Calculated properties

Calculations on a nitrogen interstitial (N_{i}) in Ca4(CN2)N2 (space group #62) with r2SCAN with HSE06 band edges yield a zero phonon line (hole capture at charge -1) of 1.77 eV, a relaxation energy (hole capture at charge -1) of 0.85 eV, a mean phonon energy (hole capture at charge -1) of 70 meV, a lower bound on the Huang Rhys factor (hole capture at charge -1) of 12.2, a classical barrier to nonradiative capture (hole capture at charge -1) of 0.25 eV and an emission peak if radiative (hole capture at charge -1) of 0.92 eV.
Calculations on a silver antisite on the thallium site (Ag_{Tl}) in TlAgTe (space group #62) with r2SCAN+rVV10 with HSE06 band edges yield a zero phonon line (hole capture at charge -2) of 0.65 eV, a relaxation energy (hole capture at charge -2) of 0.12 eV, an emission peak if radiative (hole capture at charge -2) of 0.53 eV and an emission width at 300 K (hole capture at charge -2) of 0.19 eV.
With r2SCAN with HSE06 band edges, we obtain for a silicon antisite on the magnesium site (Si_{Mg}) in Cu2MgSiSe4 (space group #31) a zero phonon line (electron capture at charge +1) of 1.30 eV, a relaxation energy (electron capture at charge +1) of 0.38 eV, a mean phonon energy (electron capture at charge +1) of 25 meV, a lower bound on the Huang Rhys factor (electron capture at charge +1) of 15.5, a classical barrier to nonradiative capture (electron capture at charge +1) of 0.55 eV and an emission peak if radiative (electron capture at charge +1) of 0.92 eV.
With r2SCAN+rVV10 with HSE06 band edges, we obtain for As on Ge's site in alpha-GeSe (space group Pnma) a zero phonon line (hole capture at charge -1) of 0.81 eV.
Calculations on copper-site magnesium (Mg_{Cu}) in AgCu2PS4 (space group #31) with r2SCAN with HSE06 band edges (remark: further charges may be stable) yield a zero phonon line (hole capture at charge -1) of 1.95 eV, a relaxation energy (hole capture at charge -1) of 0.54 eV, a mean phonon energy (hole capture at charge -1) of 28 meV, a lower bound on the Huang Rhys factor (hole capture at charge -1) of 18.9, a classical barrier to nonradiative capture (hole capture at charge -1) of 0.93 eV and an emission peak if radiative (hole capture at charge -1) of 1.41 eV.
With r2SCAN with HSE06 band edges, we obtain for Cu on Zn's site in Zn3P2S8 (space group P-4n2) (site 2a at 0 0 0) (remark: further charges may be stable) a zero phonon line (electron capture at charge 0) of 2.56 eV, a relaxation energy (electron capture at charge 0) of 0.24 eV, a mean phonon energy (electron capture at charge 0) of 42 meV, a lower bound on the Huang Rhys factor (electron capture at charge 0) of 5.6, a classical barrier to nonradiative capture (electron capture at charge 0) of 5.67 eV and an emission peak if radiative (electron capture at charge 0) of 2.32 eV.
With r2SCAN with HSE06 band edges, we obtain for phosphorus-site silicon (Si_{P}) in ZnSnP14 (space group #62) (crystallographic site 8d, x/a = 0.02, y/b = 0.58, z/c = 0.85) a zero phonon line (electron capture at charge 0) of 1.29 eV, a relaxation energy (electron capture at charge 0) of 0.47 eV, a mean phonon energy (electron capture at charge 0) of 25 meV, a lower bound on the Huang Rhys factor (electron capture at charge 0) of 18.8, a classical barrier to nonradiative capture (electron capture at charge 0) of 0.35 eV and an emission peak if radiative (electron capture at charge 0) of 0.82 eV.
With r2SCAN with HSE06 band edges, we obtain for Nb vacancy in BaNbSbO6 (space group P-31c) a zero phonon line (hole capture at charge -1) of 2.30 eV, a relaxation energy (hole capture at charge -1) of 1.17 eV, a mean phonon energy (hole capture at charge -1) of 42 meV, a classical barrier to nonradiative capture (hole capture at charge -1) of 0.27 eV, an emission peak if radiative (hole capture at charge -1) of 1.13 eV and an emission width at 300 K (hole capture at charge -1) of 0.64 eV.
Calculations on antimony-site nitrogen (N_{Sb}) in KSb (space group #14) (Wyckoff position 4e at (0.32, 0.6, 0.29)) with r2SCAN+rVV10 with HSE06 band edges yield a zero phonon line (electron capture at charge +1) of 1.03 eV, a relaxation energy (electron capture at charge +1) of 0.36 eV, a mean phonon energy (electron capture at charge +1) of 17 meV, a lower bound on the Huang Rhys factor (electron capture at charge +1) of 21.4, a classical barrier to nonradiative capture (electron capture at charge +1) of 0.31 eV and an emission peak if radiative (electron capture at charge +1) of 0.67 eV.
With r2SCAN with HSE06 band edges, we obtain for aluminum-site palladium (Pd_{Al}) in wurtzite AlN (space group #186) a zero phonon line (hole capture at charge -1) of 2.80 eV, a relaxation energy (hole capture at charge -1) of 0.51 eV, a mean phonon energy (hole capture at charge -1) of 77 meV, a lower bound on the Huang Rhys factor (hole capture at charge -1) of 6.6, a classical barrier to nonradiative capture (hole capture at charge -1) of 2.60 eV and an emission peak if radiative (hole capture at charge -1) of 2.30 eV.
Calculations on Co on Ta's site in HoTaO4 (space group C2/c) with r2SCAN with HSE06 band edges yield a zero phonon line (electron capture at charge -1) of 3.31 eV, a relaxation energy (electron capture at charge -1) of 0.89 eV, a mean phonon energy (electron capture at charge -1) of 69 meV, a lower bound on the Huang Rhys factor (electron capture at charge -1) of 12.9, a classical barrier to nonradiative capture (electron capture at charge -1) of 1.65 eV and an emission peak if radiative (electron capture at charge -1) of 2.42 eV.
With r2SCAN+rVV10 with HSE06 band edges, we obtain for Mn on Sn's site in Zn2SnSe4 (space group I-4) a zero phonon line (electron capture at charge 0) of 1.00 eV, a relaxation energy (electron capture at charge 0) of 0.24 eV, a mean phonon energy (electron capture at charge 0) of 19 meV and an emission peak if radiative (electron capture at charge 0) of 0.76 eV.
Calculations on O vacancy in Nb2P4O15 (space group P21) (site 2a at 0.48 0.77 0.72) with r2SCAN with HSE06 band edges (remark: further charges may be stable) yield a zero phonon line (hole capture at charge +1) of 3.15 eV, a relaxation energy (hole capture at charge +1) of 1.05 eV, a mean phonon energy (hole capture at charge +1) of 114 meV, a classical barrier to nonradiative capture (hole capture at charge +1) of 1.06 eV, an emission peak if radiative (hole capture at charge +1) of 2.11 eV and an emission width at 300 K (hole capture at charge +1) of 0.82 eV.
With r2SCAN with HSE06 band edges, we obtain for a germanium-site vacancy (V_{Ge}) in wurtzstannite Cu2HgGeS4 (remark: further charges may be stable) a zero phonon line (hole capture at charge +1) of 0.60 eV, a relaxation energy (hole capture at charge +1) of 0.22 eV, a mean phonon energy (hole capture at charge +1) of 20 meV, a lower bound on the Huang Rhys factor (hole capture at charge +1) of 10.9, a classical barrier to nonradiative capture (hole capture at charge +1) of 0.17 eV and an emission peak if radiative (hole capture at charge +1) of 0.39 eV.
Calculations on oxygen-site nitrogen (N_{O}) in LiTlHPO3 (space group #5) (4c (0.15, 0.56, 0.59)) with r2SCAN+rVV10 with HSE06 band edges (remark: further charges may be stable) yield a zero phonon line (electron capture at charge 0) of 3.26 eV, a relaxation energy (electron capture at charge 0) of 0.87 eV, a mean phonon energy (electron capture at charge 0) of 72 meV, a classical barrier to nonradiative capture (electron capture at charge 0) of 1.63 eV, an emission peak if radiative (electron capture at charge 0) of 2.39 eV and an emission width at 300 K (electron capture at charge 0) of 0.63 eV.
Calculations on a barium interstitial (Ba_{i}) in Ba3Nb2O2(PO4)4 (space group #2) with r2SCAN with HSE06 band edges (remark: further charges may be stable) yield a zero phonon line (hole capture at charge +1) of 3.74 eV, a relaxation energy (hole capture at charge +1) of 0.73 eV, a mean phonon energy (hole capture at charge +1) of 98 meV, a lower bound on the Huang Rhys factor (hole capture at charge +1) of 7.5 and an emission peak if radiative (hole capture at charge +1) of 3.01 eV.
With r2SCAN with HSE06 band edges, we obtain for an oxygen-site vacancy (V_{O}) in sodalite-type Ca4Al6O13 (on the 2a site, fractional coordinates 0, 0, 0) (remark: further charges may be stable) a zero phonon line (hole capture at charge 0) of 3.80 eV, a mean phonon energy (hole capture at charge 0) of 52 meV and an emission peak if radiative (hole capture at charge 0) of 3.07 eV.
With r2SCAN with HSE06 band edges, we obtain for a nitrogen interstitial (N_{i}) in BaZrN2 (space group #129) (remark: further charges may be stable) a zero phonon line (hole capture at charge 0) of 1.14 eV, a relaxation energy (hole capture at charge 0) of 0.55 eV, a mean phonon energy (hole capture at charge 0) of 114 meV and a classical barrier to nonradiative capture (hole capture at charge 0) of 0.16 eV.
Calculations on oxygen-site nitrogen (N_{O}) in Ba5Pt2O9 (space group #150) (Wyck. 3f, x/a = 0.15, y/b = 0, z/c = 0.5) with r2SCAN with HSE06 band edges yield a zero phonon line (electron capture at charge 0) of 1.90 eV, a relaxation energy (electron capture at charge 0) of 0.63 eV, a mean phonon energy (electron capture at charge 0) of 52 meV, a lower bound on the Huang Rhys factor (electron capture at charge 0) of 12.0, a classical barrier to nonradiative capture (electron capture at charge 0) of 0.65 eV and an emission peak if radiative (electron capture at charge 0) of 1.27 eV.
With DFT-HSE06, we obtain for carbon-site lead (Pb_{C}) in 4H-SiC (Wyckoff position 2b at (1/3, 2/3, 0.44)) a zero phonon line (electron capture at charge +1) of 2.06 eV, a relaxation energy (electron capture at charge +1) of 0.41 eV, a mean phonon energy (electron capture at charge +1) of 80 meV, a lower bound on the Huang Rhys factor (electron capture at charge +1) of 5.2, a classical barrier to nonradiative capture (electron capture at charge +1) of 1.62 eV and an emission peak if radiative (electron capture at charge +1) of 1.64 eV.
Calculations on N on O's site in V2Te2O9 (space group P21/c) (site 4e at 0.19 0.64 0.95) with r2SCAN with HSE06 band edges yield a zero phonon line (electron capture at charge 0) of 1.91 eV, a relaxation energy (electron capture at charge 0) of 0.73 eV, a mean phonon energy (electron capture at charge 0) of 57 meV, a lower bound on the Huang Rhys factor (electron capture at charge 0) of 12.7, a classical barrier to nonradiative capture (electron capture at charge 0) of 0.48 eV and an emission peak if radiative (electron capture at charge 0) of 1.19 eV.
Calculations on a selenium antisite on the molybdenum site (Se_{Mo}) in 3R-MoSeS (space group #160) with r2SCAN+rVV10 with HSE06 band edges yield a zero phonon line (electron capture at charge 0) of 0.79 eV, a relaxation energy (electron capture at charge 0) of 0.05 eV, an emission peak if radiative (electron capture at charge 0) of 0.74 eV and an emission width at 300 K (electron capture at charge 0) of 0.12 eV.
With r2SCAN with HSE06 band edges, we obtain for zinc-site copper (Cu_{Zn}) in Zn3O(SO4)2 (space group #11) (on the 2a site, fractional coordinates 0, 0, 0) a zero phonon line (hole capture at charge -1) of 3.66 eV, a relaxation energy (hole capture at charge -1) of 1.46 eV, a mean phonon energy (hole capture at charge -1) of 53 meV, a classical barrier to nonradiative capture (hole capture at charge -1) of 0.83 eV, an emission peak if radiative (hole capture at charge -1) of 2.20 eV and an emission width at 300 K (hole capture at charge -1) of 0.74 eV.
Calculations on a molybdenum interstitial (Mo_{i}) in trigonal HfMo2O8 (space group #163) with r2SCAN+rVV10 with HSE06 band edges yield a zero phonon line (electron capture at charge +4) of 2.67 eV, a relaxation energy (electron capture at charge +4) of 0.63 eV, a mean phonon energy (electron capture at charge +4) of 78 meV, a lower bound on the Huang Rhys factor (electron capture at charge +4) of 8.0 and an emission peak if radiative (electron capture at charge +4) of 2.04 eV.